Compound & Space group & Theory & Result \\
\hline
Fe2Ru4GaAl & P4/mmm & r²SCAN & principal EFG component V_zz at the Ru site 1.09 ×10²¹ V/m²; Ru-site field-gradient asymmetry parameter 0.78; absolute value of eQV_zz/h at the ruthenium nucleus 12.2 MHz; highest ν_NQR(Ru) 3.33 MHz; principal EFG component V_zz at the Ga site 0.35 ×10²¹ V/m²; Ga-site field-gradient asymmetry parameter 0.46 \\
TaFeNi₂ & P4/mmm, tetragonal & r²SCAN & principal EFG component V_zz at the Ta site 3.27 ×10²¹ V/m²; Ta-site field-gradient asymmetry parameter 0.00; absolute value of eQV_zz/h at the tantalum nucleus 250 MHz; highest ν_NQR(Ta) 53.7 MHz; principal EFG component V_zz at the Fe site 1.91 ×10²¹ V/m²; Fe-site field-gradient asymmetry parameter 0.00 \\